TiMoCN (R3m) | LDA | unit cell volume (hexagonal axes, Z = 3) 115.6 Å³ | volume per atom 9.636 Å³
Bi$_2$GaTl (P4/mmm) | PBEsol | conventional cell volume 111.1 Å³ | number of formula units Z 1 | volume per atom 27.78 Å³
Ag$_2$BrCl$_3$ (Pm) | HSE06+D3(BJ) | unit cell volume 145.2 Å³ | number of formula units Z 1 | volume per atom 24.20 Å³
Bi$_2$RhLa (C2/c) | r2SCAN+rVV10 | volume of the conventional unit cell 425.9 Å³ | number of formula units Z 4
LuAgTe2 (P-3m1) | r2SCAN+rVV10 | volume of the unit cell 109.8 Å³ | number of formula units Z 1 | volume per atom 27.44 Å³
ZrSb (P6$_3$/mmc) | r2SCAN | volume of the conventional unit cell (4 atoms) 102.2 Å³
omega-Ta | r2SCAN | cell volume V 55.37 Å³ | number of atoms in the cell 3
Ni$_5$Pd$_3$ (Cmmm) | r2SCAN | cell volume (16 atoms) 197.9 Å³
Pb$_2$SSe (Amm2) | rev-vdW-DF2 | unit cell volume 217.7 Å³ | number of atoms in the cell 8 | volume per atom 27.21 Å³
Y3Ir2Au (P4/mmm) | TM | unit cell volume 123.8 Å³ | number of atoms in the cell 6
Si5C2Ge3 (I-4m2) | PET-OMAD-S (machine-learned potential) | cell volume V 322.8 Å³ | number of formula units Z 2
CdZn3O4 (R3m) | MACE-MPA-0 (machine-learned potential) | cell volume (hexagonal axes) 323.1 Å³ | number of formula units Z 3